With r²SCAN shifted to the HSE06 gap, we obtain for Ga2ScLiCl6 (space group P21/c, No. 14) a refractive index at long wavelengths of 1.97, an electronic permittivity of 3.89, a refractive index at 589 nm of 2.04, a birefringence at long wavelengths of 0.015, a birefringence at 589 nm of 0.019 and a Abbe number of 21. Calculations on SrCa8As6 (space group R-3) with r²SCAN+rVV10 yield an energy above hull of 20 meV/atom, a cohesive energy of 3.90 eV/atom and a density of 3.30 g/cm³. Calculations on Ba2KP5O15 (space group Pc, No. 7) with r2SCAN meta-GGA yield a mean electron effective mass of 0.54 electron masses. Calculations on LuWO4Cl (space group C2/m) with HSE06 hybrid DFT yield a computed least direct gap of 4.89 eV, a computed band gap with spin-orbit coupling of 4.50 eV and a computed least direct gap with spin-orbit coupling of 4.86 eV. With HSE06 + SOC, we obtain for the In0.0625Ga0.9375As0.8125P0.1875/AlGaAs (Al content 12.5%) heterojunction grown on GaAs(001) an electron barrier from the first layer into the second of 0.040 eV, a hole barrier from the first layer into the second of 0.006 eV, a computed first layer's gap of 1.393 eV and a computed second layer's gap of 1.439 eV. Calculations on positive charge carriers (holes) in TlCl2 (space group I41/a, No. 88) with HSE06 + SOC (remark: The holes are so heavy that they may hop rather than move in bands, which the calculation assumes) yield a highest power factor over relaxation time (300 K) of 8.5 ×10¹⁰ W/(m K² s), a highest power factor over relaxation time (600 K) of 12 ×10¹⁰ W/(m K² s) and a highest power factor over relaxation time (900 K) of 15 ×10¹⁰ W/(m K² s). Calculations on a Zn2SnCdTe4(100) slab (space group I-4, No. 82) (d_slab = 13.0 Å) with r2SCAN meta-GGA (remark: doubtful: the cells may differ in a second way, such as a distortion that only some of them made, so their differences needn't come from the stated change) yield a surface energy of 0.38 J/m². With r²SCAN+rVV10, we obtain for C4H6N4O3S2 (space group P-1) an energy above hull of 236 meV/atom, a cohesive energy of 4.46 eV/atom and a density of 1.88 g/cm³.